{"formula": "BaCuFSe", "sg": "P4/nmm", "xc": "r²SCAN", "electron Frohlich coupling": 1.73, "electron polaron binding [meV]": 49, "electron polaron mass [m_e]": 0.61, "mean longitudinal polar phonon [meV]": 27}
{"formula": "6H-B Ba3NiO9Sb2", "xc": "BLYP", "remark": "in its own antiferromagnetic order", "net magnetic moment [μB/atom]": 0.00}
{"formula": "PdCoO2 (01-12)/YInO3 (11-20)", "xc": "r²SCAN+rVV10 with HSE06 band edges", "remark": "this method failed a lab check: a barrier's change between two metals on one substrate", "electron barrier [eV]": 0.722, "hole barrier [eV]": 2.85}
{"formula": "Cs3Se6Sr2U", "sg": "C2/m", "xc": "r²SCAN+rVV10", "calculated least direct gap [eV]": 1.44, "calculated band gap with spin-orbit coupling [eV]": 1.22}
{"formula": "Han purple (BaCuO6Si2)", "sg": "I41/acd", "case": "temperature: 600 K", "xc": "r²SCAN", "lattice thermal conductivity within one 100 nm grain (a) [W/(m K)]": 1.8, "lattice thermal conductivity within one 100 nm grain (b) [W/(m K)]": 1.8, "lattice thermal conductivity within one 100 nm grain (c) [W/(m K)]": 0.48}
{"formula": "AsLiSe2", "sg": "Cc", "case": "N_Se, Wyckoff position 4a (0.26, 0.29, 0.28)", "xc": "r²SCAN with HSE06 band edges", "unpaired electrons (charge +1)": 0.00, "unpaired electrons (charge 0)": 1, "unpaired electrons (charge -1)": 0.00}
{"formula": "Sc2TeSe2", "sg": "Immm", "xc": "HSE06+D3", "calculated band gap [eV]": 1.08}
{"formula": "CaCuFTe", "sg": "P4/nmm", "case": "-1.5% isotropic strain within the (001) plane", "xc": "SevenNet-0 (machine-learned potential)", "energy relative to the unstrained cell [meV/atom]": 2.356, "mean in-plane stress, positive in tension [GPa]": -1.344}
{"formula": "AlS4ScZn", "sg": "Imma", "xc": "HSE06", "calculated band gap [eV]": 2.12}
{"formula": "MgRu6V5", "sg": "Immm", "xc": "r²SCAN", "volume [Å³/atom]": 13.5}
{"formula": "Co4Ga3Ti2", "sg": "P-3m1", "xc": "r²SCAN", "net magnetic moment [μB/atom]": 0.54}
{"formula": "AlAuS2", "sg": "R-3m", "case": "conduction electrons", "xc": "r²SCAN+SOC", "Seebeck coefficient at 300 K (doping 1e+18 per cm³) [μV/K]": -458, "Seebeck coefficient at 300 K (doping 1e+19 per cm³) [μV/K]": -264, "Seebeck coefficient at 300 K (doping 1e+20 per cm³) [μV/K]": -97, "Seebeck coefficient at 300 K (doping 1e+21 per cm³) [μV/K]": -23}
{"formula": "RbMgUTe3", "sg": "P21/m", "xc": "r²SCAN+rVV10", "mean electron effective mass [m_e]": 0.44}
{"formula": "RbKTl2Pb2", "sg": "P4mm", "xc": "r²SCAN", "volume [Å³/atom]": 37.8}
{"formula": "HfO2", "sg": "Pca21", "case": "In on Hf's site", "xc": "r²SCAN", "remark": "some electrons of In_Hf(-3) may be the host's own; the host may rearrange around In_Hf(-3)", "metastable transition level above valence band (-2/-3) [eV]": 4.49}
{"formula": "IMgPSr(0001)", "sg": "P3m1", "xc": "r²SCAN", "remark": "may be polar", "surface energy [J/m2]": 0.50}
{"formula": "AgCu8", "sg": "I4/mmm", "case": "+1.6% biaxial strain in the (001) plane", "xc": "PET-OMAD-S (machine-learned potential)", "lowest optical phonon at the zone centre (negative if imaginary) [cm⁻¹]": 63.37}
{"formula": "SrBiS2F", "sg": "P4/nmm", "case": "neutral F vacancy, F-rich", "xc": "r²SCAN+rVV10", "formation energy [eV]": 4.87}
{"formula": "As2CaIn2O7", "sg": "R32", "case": "S_O (2-fold site), with 14.3% sulfur", "xc": "HSE06", "calculated widest gap near the Fermi level [eV]": 3.035, "calculated gap between filled and empty levels [eV]": 3.035}
{"formula": "LaInAl3", "sg": "Imma", "xc": "r²SCAN", "width of hyperbolic range [eV]": 0.00, "mean interband ε2 from 800 to 2500 nm": 56}
{"formula": "AlCo2ScY", "sg": "Imm2", "xc": "r²SCAN", "net magnetic moment [μB/atom]": 0.00}
{"formula": "CuGaSe3Zn", "sg": "Cm", "xc": "r²SCAN", "remark": "signs depend on the cell's orientation", "piezoelectric stress coefficient (e31) [C/m²]": 0.02, "piezoelectric stress coefficient (e32) [C/m²]": 0.04, "piezoelectric stress coefficient (e33) [C/m²]": 0.02, "piezoelectric stress coefficient (e35) [C/m²]": 0.00}
{"formula": "EuFK2O10Si4", "sg": "P21/m", "xc": "r²SCAN", "distance to the next valence band of its spin [eV]": 0.00, "distance to the valence top of the other spin [eV]": 0.91}
{"formula": "TiPtS3Se", "sg": "P3m1", "case": "-1.6% biaxial strain in the (0001) plane", "xc": "HISS+SOC", "calculated band gap [eV]": 0.80}